First-principles data

crystal, symmetry, case, method, result
CrFePd4, P4/mmm, -, r2SCAN, states at the Fermi level per eV per atom of its element (Cr 3d) 1.05; states at the Fermi level per eV per atom of its element (Fe 3d) 0.89; states at the Fermi level per eV per atom of its element (Pd 4d) 0.45
CoHfSi3 (100) surface, Cmmm, film thickness 7.6 Å, r2SCAN+rVV10, density of states within about 0.2 eV of the Fermi level 0.568 states/eV per atom